Calculated properties

AgHg2SScSe3 (Cm) was studied in PET-OMat-S+D3(BJ) (machine-learned potential), where its volume of the unit cell (Z = 2) equals 435.2 Å³ and its volume per atom equals 27.20 Å³.
Within PET-OMat-S (machine-learned potential), Al2Cu (P4/mmm) is found to have a volume of the unit cell of 48.77 Å³ and a number of atoms in the cell of 3.
Within SOGGA, C2GaTa4Zn (P-6m2) is found to have a volume of the unit cell of 111.7 Å³ and a number of atoms in the cell of 8.
Heusler ScCu2Ga (Fm-3m) was studied in r²SCAN+SOC, where its volume of the unit cell equals 230.5 Å³, its number of formula units Z equals 4 and its volume per atom equals 14.41 Å³.
Li2TeO4 (P4122) was studied in r²SCAN, where its volume of the unit cell (28 atoms) equals 302.7 Å³ and its volume per atom equals 10.81 Å³.
AsGa3InP3 (R3m) was studied in HISS, where its volume of the unit cell (hexagonal axes) equals 524.9 Å³, its number of atoms in the cell equals 24 and its volume per atom equals 21.87 Å³.
Within HSE06+D3, spinel Ga2O4Zn (Fd-3m) is found to have a volume of the unit cell (56 atoms) of 567.8 Å³.
Within r²SCAN, In2Ni4SbSn (Pm) is found to have a volume of the unit cell of 128.6 Å³, a number of formula units Z of 1 and a volume per atom of 16.08 Å³.
Pt2CoNi (I-4m2) was studied in PBEsol, where its volume of the unit cell equals 103.3 Å³ and its number of atoms in the cell equals 8.
Cu3DyO8Pb2Sr2 (P4/mmm) was studied in r²SCAN+U, where its volume of the unit cell equals 229.0 Å³ and its number of atoms in the cell equals 16.
Al2AsGa2P3 (P3m1) was studied in HSE06, where its volume of the unit cell (8 atoms) equals 168.4 Å³.
Within r²SCAN, monoclinic BaCO3 (P21/m) is found to have a volume of the unit cell of 156.8 Å³ and a number of atoms in the cell of 10.